When ScZr2Zn9 (space group R-3m) is calculated with DFT-r2SCAN, the D(EF) is 0.44 per eV per atom.
When BaSr2Al2 (space group Cmc2_1) is calculated with r2SCAN+rVV10, the formation energy per atom is -0.16 eV per atom.
When LiMn3(HSeO3)6(SeO3)2 (space group R-3) is calculated with r2SCAN + SOC, the magnetocrystalline anisotropy coefficient is 0.21 MJ/m³, the magneto-crystalline anisotropy energy E_MCA is 0.24 meV per magnetic atom, the magnetocrystalline anisotropy field μ₀H_A is 2.1 T, the magnetic hardness parameter κ is 1.98, the upper bound on (BH)_max is 14 kJ/m³ and the spin part of the magnetisation is 0.26 T.
We ran r2SCAN+rVV10 with HSE06 band edges on ZnSnAs2(110) [I-42d] on BaTiO3(100) [P4mm], lattice match 3 and found that its VBM of the film relative to the substrate is 2.36 eV and its CBM of the film relative to the substrate is -0.286 eV.
When Na3PaCl7 (space group Cm) is calculated with r2SCAN+rVV10, the saturation magnetisation μ_0M_s is 0.041 T.
When CsGdS2 (space group P63/mmc) (at 300 K) is calculated with r2SCAN+rVV10, the frequency below which phonons contribute 50% of κL is 51 cm^-1 and the frequency below which phonons contribute 90% of κL is 105 cm^-1.
We ran DFT-r2SCAN on Mg6RuZn12 (space group R-3) and found that its real part of the dielectric constant at a wavelength of 633 nm is -18 and its imaginary part of the dielectric function at 633 nm is 25.
We ran DFT-HSE06 on chalconatronite (Na2Cu(CO3)2·3H2O) and found that its calculated direct gap Eg^dir is 4.27 eV.